Computed values

RPBE gives haydeeite (Cu3Mg(OH)6Cl2) a cell volume V (Z = 1) of 215.1 Å³ and a volume per atom of 11.95 Å³.